compound, functional, hole mobility μh at 300 K (averaged over directions) [cm²/(V s)]
orthorhombic ruthenium ditelluride, PBEsol on HSE06 bands + spin-orbit coupling, 329.7